First-principles data

Task: estimate the r2SCAN result for diffusion of interstitial Al in monoclinic zirconium(IV) oxide (q=+3).
Answer: energy barrier for migration within the (1 0 0) plane 2.29 eV and upper bound on the 3D migration barrier 2.70 eV

Task: estimate the r2SCAN result for Hf$_2$Sn in Cmmm.
Answer: E$_{form}$ -0.33 eV atom⁻¹

Q: What does r2SCAN give for CrIr$_2$Al$_8$ in Immm?
A: The elastic stiffness C11 is 310 GPa, the elastic stiffness C12 is 72.6 GPa, the elastic stiffness C13 is 107 GPa, the elastic stiffness C22 is 250 GPa, the elastic stiffness C23 is 88.4 GPa and the elastic stiffness C33 is 221 GPa.

Q: What does r2SCAN+SOC give for Rb2TlCaBr5 in P4/mmm?
A: The r2SCAN band gap with spin-orbit coupling is 3.34 eV.